- YSc2Al2N5 in #12, +1% biaxial strain in the (001) plane, other dimensions held: r2SCAN nearest-neighbor distance averaged over all atoms 2.144 Å, shortest Sc–neighbor distance in the first coordination shell 2.186 Å, longest Sc bond length in the first coordination shell 2.350 Å